millerite (NiS): theory against experiment

### Heat capacity at 300 K
| source | value | notes |
|---|---|---|
| experiment | 47.11 J/(mol K) | heat capacity, millerite, 298 K |
| experiment | 47.1 J/(mol K) | heat capacity, γ, 298.15 K |
| experiment | 11.26 cal/(mol K) | heat capacity, γ, 298 K |
| experiment | 47.112 J/(mol K) | heat capacity, β (rhombohedral), single crystal, 298.15 K |
| PET-OMAD-S (machine-learned potential) | 45.06 J/(K mol NiS) | calculated |
| DFT (PBEsol) | 45.66 J/(K mol NiS) | calculated |